DFT results

We ran PET-OMAD-S+D3(BJ) (machine-learned potential) on Ga2AgAsTe2 in I-4m2, #119 and found that its unit-cell volume is 317.9 Å³ and its number of formula units Z is 2. We ran r²SCAN+rVV10 on Cu8Ge in Cmcm, #63 and found that its unit-cell volume (Z = 4) is 420.1 Å³. When L12 titanium trialuminide is calculated with DFT-PBEsol, the unit-cell volume is 61.56 Å³, the number of formula units Z is 1 and the volume per atom is 15.39 Å³. We ran DFT-PBEsol on Pt4RhCuTi6 in Fmmm, #69 (remark: doubtful: it relaxed to a cell whose proportions differ from the given one's by over 8%) and found that its unit-cell volume (Z = 4) is 703.3 Å³ and its volume per atom is 14.65 Å³. We ran DFT (r2SCAN) on Au3Cu3Pd2 in P2/m, #10 and found that its unit-cell volume (8 atoms) is 118.8 Å³ and its volume per atom is 14.85 Å³. When Ag3AuIn4N4I4 in C2 is calculated with PET-OMat-S (machine-learned potential), the unit-cell volume is 803.8 Å³, the number of atoms in the cell is 32 and the volume per atom is 25.12 Å³. When Ti3C2P in P63/mmc, #194 is calculated with PET-MAD-S 1.6 (machine-learned potential), the unit-cell volume (Z = 2) is 140.8 Å³. When kullerudite (nickel diselenide) is calculated with DFT (r2SCAN), the unit-cell volume is 112.0 Å³ and the number of formula units Z is 2. When Sc4SbTe3 in Pmm2 is calculated with HISS, the unit-cell volume is 204.4 Å³ and the number of atoms in the cell is 8. When SnCdBr6 in P3, #143 is calculated with DFT-PBEsol, the unit-cell volume (24 atoms) is 729.6 Å³. We ran MACE-MPA-0 (machine-learned potential) on CuCd3Ca4O8 in I4/mmm, #139 and found that its unit-cell volume is 447.1 Å³ and its number of formula units Z is 2. We ran r²SCAN+rVV10 on Zn8Ag3Ca3 in Immm, #71 and found that its unit-cell volume is 519.1 Å³ and its number of formula units Z is 2. When Tc2NiO8 in P-3m1, #164 is calculated with r²SCAN+U+rVV10, the unit-cell volume is 163.7 Å³ and the number of formula units Z is 1. We ran DFT (r2SCAN) on Pd3Ni3La6P16S in P-43n, #218 and found that its unit-cell volume (58 atoms) is 1100 Å³. We ran DFT (r2SCAN) on rhodium (Rh) in Cm, #8 and found that its unit-cell volume (114 atoms) is 1626 Å³. We ran r²SCAN+D4 on alpha-germanium selenide in Pnma, #62 and found that its unit-cell volume (8 atoms) is 192.7 Å³ and its volume per atom is 24.09 Å³.